Calculated properties

Compound; Symmetry; Case; Functional; Result
MgCd6S7; R3m; (0001) in-plane biaxial strain of +1.5%; r2SCAN meta-GGA; "harmonic average of the effective mass of holes over crystal directions 0.458 m_0; strain energy 3.027 meV/atom; mean in-plane stress (negative in compression) 1.425 GPa"
CoSbTe; P2/m; -; r2SCAN meta-GGA; "fractional change in magnetic moment per fractional change in volume 4.46; incompressibility K 95.7 GPa"